| formula | symmetry | functional | result |
|---|---|---|---|
| orthorhombic CdGa2O4 (cadmium gallate) | Pnma, #62 | HSE06 | smallest HSE06 direct gap between the first and second conduction bands near the band edge (up to 5 eV) 2.25 eV |
| trigonal K2SnP2S6 | P-3, #147 | HSE06 | smallest HSE06 direct gap between the first and second conduction bands near the band edge (up to 5 eV) 1.82 eV; heavier-carrier mean m* from HSE06 1.795 m_e |